Compound; Space group; Method; Result
monoclinic Mo₂Ga₂Al₇; C2/m; r²SCAN; "Mo 4d electron count per atom (filled states) 5.8; occupied Mo 4d band centre relative to EF -2.54 eV; Ga 4s electron count per atom (filled states) 1.0; occupied Ga 4s band centre relative to EF -7.31 eV; Ga 4p electron count per atom (filled states) 2.2; occupied Ga 4p band centre relative to EF -4.23 eV"
tetragonal Ba₂AgCuS₂F₂; P-4m2; r²SCAN; "S 3p electron count per atom (filled states) 5.1; DOS-weighted average of E − E_VBM over occupied S 3p states -2.90 eV; F 2p electron count per atom (filled states) 5.7; DOS-weighted average of E − E_VBM over occupied F 2p states -5.15 eV"
tetragonal In₉Ga₂Sn; P4/mmm; r²SCAN; "Ga 4p electron count per atom (filled states) 1.7; occupied Ga 4p band centre relative to EF -3.50 eV; Sn 5s electron count per atom (filled states) 1.6; occupied Sn 5s band centre relative to EF -6.50 eV; Sn 5p electron count per atom (filled states) 2.3; occupied Sn 5p band centre relative to EF -3.08 eV"
tetragonal AgAuIn; P4/nmm; r²SCAN; "In 5p electron count per atom (filled states) 2.3; occupied In 5p band centre relative to EF -3.71 eV"
monoclinic Y₄CTeSe₂; P2/m; r²SCAN; "Y 4d electron count per atom (filled states) 2.0; C 2p electron count per atom (filled states) 3.4; occupied C 2p band centre relative to EF -2.24 eV; Te 5s electron count per atom (filled states) 1.6; occupied Te 5s band centre relative to EF -12.69 eV; Te 5p electron count per atom (filled states) 4.5"
tetragonal Np₂Be₄AlSi₃; P-4m2; r²SCAN; "Si 3p electron count per atom (filled states) 2.6; occupied Si 3p band centre relative to EF -3.83 eV"
orthorhombic Sr₃VBr₈; C222; r²SCAN+U+rVV10; "V 3d electron count per atom (filled states) 3.6; DOS-weighted average of E − E_VBM over occupied V 3d states -0.69 eV; Br 4p electron count per atom (filled states) 5.7; DOS-weighted average of E − E_VBM over occupied Br 4p states -2.60 eV"
monoclinic SrZnGe₂O₆; C2/c; r²SCAN; "O 2p electron count per atom (filled states) 5.1; DOS-weighted average of E − E_VBM over occupied O 2p states -1.94 eV"
tetragonal Ca₂Pt₃Al₄Ge; P-4m2; r²SCAN; "Pt 5d electron count per atom (filled states) 9.2; occupied Pt 5d band centre relative to EF -3.87 eV; Al 3p electron count per atom (filled states) 2.3; occupied Al 3p band centre relative to EF -3.57 eV; Ge 4s electron count per atom (filled states) 1.4; occupied Ge 4s band centre relative to EF -8.83 eV"
orthorhombic Ba₂MgThSe₅; Cmc2₁; r²SCAN+rVV10; "Ba 5p electron count per atom (filled states) 6.0; DOS-weighted average of E − E_VBM over occupied Ba 5p states -12.06 eV; Th 6d electron count per atom (filled states) 2.3; Th 5f electron count per atom (filled states) 0.6; DOS-weighted average of E − E_VBM over occupied Th 5f states -1.07 eV; Se 4p electron count per atom (filled states) 5.1"
orthorhombic Ca₂Ni₃Ga₅; Ibam; r²SCAN; "Ni 3d electron count per atom (filled states) 8.9; occupied Ni 3d band centre relative to EF -1.88 eV; Ga 4s electron count per atom (filled states) 1.3; occupied Ga 4s band centre relative to EF -6.37 eV; Ga 4p electron count per atom (filled states) 2.5; occupied Ga 4p band centre relative to EF -2.93 eV"
B2 calcium telluride; -; r²SCAN+rVV10; "Te 5s electron count per atom (filled states) 1.9; DOS-weighted average of E − E_VBM over occupied Te 5s states -11.22 eV; Te 5p electron count per atom (filled states) 5.3; DOS-weighted average of E − E_VBM over occupied Te 5p states -2.82 eV"
cubic Ba₁₂Ga₃O₄; Im-3; r²SCAN+rVV10; "O 2p electron count per atom (filled states) 5.3; occupied O 2p band centre relative to EF -3.81 eV"
SrAgInSn2; I-4m2; r²SCAN; "Ag 4d electron count per atom (filled states) 9.8; occupied Ag 4d band centre relative to EF -5.17 eV; In 5s electron count per atom (filled states) 1.2; occupied In 5s band centre relative to EF -6.16 eV; In 5p electron count per atom (filled states) 2.2; occupied In 5p band centre relative to EF -4.01 eV"
hexagonal La₂Ir₂Te; P6₃/mmc; r²SCAN+rVV10; "Te 5s electron count per atom (filled states) 1.7; occupied Te 5s band centre relative to EF -11.22 eV; Te 5p electron count per atom (filled states) 4.6; occupied Te 5p band centre relative to EF -2.83 eV"
tetragonal iridium dioxide (IrO₂); P4₂/mnm; r²SCAN; "Ir 5d electron count per atom (filled states) 6.7; occupied Ir 5d band centre relative to EF -3.81 eV; O 2p electron count per atom (filled states) 4.8; occupied O 2p band centre relative to EF -5.66 eV"